First-principles data

compound, space group, method, unit-cell volume (hexagonal axes) [Å³], number of atoms in the cell
KLa2NbO6, R3, DFT-PBEsol, 477.5, 30